Ag₂CuVTe₄ [P4̄2m, No. 111] | GGA-PBEsol | cell volume V 227.5 Å³ | number of atoms in the cell 8
CrNbS2Se2 [P3m1] | optB88-vdW | cell volume V (Z = 1) 119.0 Å³
In₂Ga₅P₇ [R3m, No. 160] | HSEsol | cell volume V (hexagonal axes) 896.1 Å³ | number of formula units Z 3
Zr2BeP2 [P63/mmc] | rev-vdW-DF2 | cell volume V (Z = 2) 154.5 Å³
Y₂Ga₉Al [P4/mmm, No. 123] | r²SCAN | cell volume V 223.0 Å³ | number of formula units Z 1 | volume per atom 18.58 Å³
ThAu₂Si₂ [I4/mmm, No. 139] | r²SCAN | cell volume V (Z = 2) 191.5 Å³
BeHgGe₂P₄ [I4̄, No. 82] | r²SCAN | cell volume V (16 atoms) 317.0 Å³
Fe₃PdAs₈ [P2/m, No. 10] | r²SCAN | cell volume V 193.2 Å³ | number of formula units Z 1
Zn₂SSe [P3m1, No. 156] | GGA-PBE | cell volume V 174.7 Å³ | number of formula units Z 2
ThAl2 [Fd-3m] | r²SCAN | cell volume V (Z = 8) 519.1 Å³ | volume per atom 21.63 Å³
Mg₂Cu₄ZnPb [P6₃/mmc, No. 194] | r²SCAN | cell volume V (Z = 2) 247.0 Å³ | volume per atom 15.44 Å³
NaSrScBr₆ [P3̄1c, No. 163] | HSE | cell volume V (Z = 2) 589.9 Å³